rhombohedral RbSbTe2 (R-3m); r²SCAN; r2SCAN gap without the coupling: 0.97 eV
orthorhombic Cu2GeSe3; r²SCAN; mean on site force constant (Cu): 69 N/m; mean on site force constant (Ge): 161 N/m; mean on site force constant (Se): 131 N/m
rhombohedral Mg-Rh-In compound Mg3Rh4In (R-3m); r²SCAN; states at the Fermi level per eV per atom of its element (Rh 4d): 0.54; states at the Fermi level per eV per atom of its element (In 5s): 0.063; states at the Fermi level per eV per atom of its element (In 5p): 0.36
rhombohedral Y-Mg-Pt compound Y3MgPt8 (R3m); r²SCAN; states at the Fermi level: 0.42 per eV per atom
tetragonal Ag-In-Al compound Ag2InAl2 (P4/mbm); r²SCAN; interband ε2 (3 eV): 8.7; interband ε2 (5 eV): 2.5
LaYb4O(BO3)3 (Cm); r²SCAN; nearest neighbours (B–O): 1.38 Å; nearest neighbours (Yb–O): 2.27 Å; nearest neighbours (La–O): 2.34 Å
trigonal cesium thallium lead fluoride CsTlPbF6 (P312); r²SCAN; hole mass (in the ab plane): 4.7 m_e
a-GeO2–PbO (84 mol% GeO2, 16 mol% PbO); r2SCAN+rVV10 (remark: a learned potential made the glass); harmonic heat capacity (500 K): 0.496 J/(g K); harmonic heat capacity (600 K): 0.517 J/(g K)
cubic Sc-Ag-In compound Sc2AgIn (Fm-3m); r2SCAN+SOC; volume: 21.3 Å³/atom
film of Tl(0001) on Al-terminated LiAlO2(101); r2SCAN+rVV10; spacing: 1.85 Å
hexagonal zinc telluride ZnTe (P6_3mc), +2% (0001) biaxial strain, out-of-plane dimension fixed; r²SCAN; mean distance to the nearest neighbour: 2.668 Å; shortest distance from Te to its first shell of neighbours: 2.662 Å; longest distance from Te to its first shell of neighbours: 2.687 Å
orthorhombic zirconium platinum silicide Zr3Pt4Si4 (Immm); r²SCAN; absorption of a small sphere in water (400 to 700 nm): 11 μm²/μm³; absorption of a small sphere in water (700 to 1350 nm): 4.3 μm²/μm³
AuGa5Te8 (C2), holes; r2SCAN+SOC (remark: The undoped crystal's own electrons and holes change the coefficient by 10 μV/K or more up to 10¹⁸ per cm³ at 300 K, up to 10¹⁹ at 600 K and up to 10²⁰ at 900 K, and the second set's often at heavier doping and lower temperature too. Those values, of which some even have their sign reversed, hang on the gap, and on giving electrons and holes the same relaxation time. r2SCAN usually makes a gap too narrow. HSE06 gives these bands a gap of 0.44 eV); Seebeck coefficient at 300 K (doping 1e+18 per cm³): 191 μV/K; Seebeck coefficient at 300 K (doping 1e+19 per cm³): 220 μV/K; Seebeck coefficient at 300 K (doping 1e+20 per cm³): 121 μV/K; Seebeck coefficient at 300 K (doping 1e+21 per cm³): 29 μV/K
trigonal beryllium sulfide BeS (P-3m1), -1% isotropic strain within the (0001) plane; SevenNet-0+D3(BJ) (machine-learned potential); volume: 15.7 Å³/atom
hexagonal YInSeS (P-6m2); HSE; electronic permittivity: 7.79; refractive index: 2.79; birefringence: 0.172; reflectance below the gap: 0.223; electronic polarisability: 17.6 Å³ per formula unit
orthorhombic K5OI2Br (Immm); r2SCAN+rVV10; electron density of states mass: 0.39 m_e; effective density of conduction states at 300 K: 6.2e+18 per cm³; distance to the next conduction band: 1.52 eV; hole mass: 2.0 m_e; hole density of states mass: 6.7 m_e; effective density of valence states at 300 K: 4.4e+20 per cm³
BaPuCl6 (R-3); r2SCAN+rVV10; site moments (Pu): 3.85 μB
monoclinic EuPO4 (P2_1/c); r²SCAN; hole mass (along b): 3.6 m_e; hole mass (at 10° from the normal to the bc plane): 6.8 m_e; hole mass (at 10° from c): 18 m_e
tetragonal Os-Al compound OsAl2 (I4/mmm); HSE06+D3; calculated band gap: 1.00 eV
Fe3Co2Ni5 (P3m1); MACE-MPA-0 (machine-learned potential); elastic constant C44: 43.91 GPa; Poisson's ratio (Hill average): 0.342; longitudinal speed of sound in a polycrystal: 5.474 km/s; transverse speed of sound in a polycrystal: 2.680 km/s; elastic Debye temperature: 399.4 K
SrPd(PO4)2 (P-3); r²SCAN; mean electron mass: 19.00 m_e
SbS2 (C2/m), -0.5% biaxial strain in the (001) plane; rVV10; energy relative to the unstrained cell: 0.322 meV/atom; mean in-plane stress, positive in tension: -0.427 GPa
La3CuSnS7 (P63), at 600 K; r²SCAN; lattice thermal conductivity: 0.99 W/(m K); isotopically pure lattice thermal conductivity: 1.0 W/(m K); lattice thermal conductivity in 100 nm grains: 0.80 W/(m K); lattice thermal diffusivity: 0.58 mm²/s; isochoric heat capacity: 1.72 MJ/(m³ K); heat capacity weighted anharmonic linewidth percent of frequency: 5.1
Fe66Si17B8P9 metallic glass (at.%); r²SCAN (remark: a learned potential made the glass); density: 6.687 g/cm³; mean coordination: 11.755; mean bond length: 2.503 Å; formation energy: -0.097 eV/atom
orthorhombic AgC2N3 (Pnma), pressurized to 2 GPa; r²SCAN (remark: doubtful); hole mass (harmonic mean over directions): 1.524 m_e
KGdTa2O7 (P4/mmm); r²SCAN; hole mass (in the ab plane): 1.9 m_e
tetragonal lead oxide PbO (P4/nmm); r2SCAN+rVV10; electronic permittivity: 6.11
trigonal Mg2Hf4CN (P-3m1); r²SCAN; field gradient Vzz (N): -0.61 ×10²¹ V/m²; field gradient's asymmetry (N): 0.00; quadrupole coupling size (N): 0.302 MHz; highest NQR line (N): 0.227 MHz
rhombohedral ScAl(BO3)2 (R-3), (2-1-16) facet, top layer O, then B, O, O, O, ScAl and O; r²SCAN; surface energy: 1.26 J/m2
orthorhombic W-Ni-Pd compound WNiPd (Cmcm); r²SCAN; resistivity times mean free path along worst axis: 16.8 ×10⁻¹⁶ Ω m²
orthorhombic Ru-Rh-Pt-Al compound RuRhPtAl3 (Amm2), -3% isotropic strain within the (001) plane; r²SCAN; lowest optical phonon at the zone centre (negative if imaginary): 115.7 cm⁻¹
cubic Ta-Ir-Cu compound TaIrCu4 (F-43m); r²SCAN (remark: metallic, and in good metals electrons carry most of the heat); electronic thermal conductivity by Wiedemann Franz at 300 K (PBEsol): 28 W/(m K); bulk over shear modulus: 2.34; longitudinal sound speed: 5.15 km/s; transverse sound speed: 2.69 km/s; mean sound speed: 3.00 km/s; Debye temperature: 385 K; minimum lattice thermal conductivity: 1.1 W/(m K)